CsRb2InI6 (No. 146) / rev-vdW-DF2 / unit-cell volume (hexagonal axes, Z = 3): 1531 Å³
MgCu2SnS4 (No. 121) / DFT-r2SCAN / cell volume V: 329.7 Å³ / number of formula units Z: 2 / volume per atom: 20.60 Å³
Zn3CrO6 (No. 146) / DFT-PBEsol / cell volume (hexagonal axes): 319.8 Å³ / number of atoms in the cell: 30
CaIrPtSi2 (No. 129) / DFT-r2SCAN / cell volume V (Z = 2): 170.0 Å³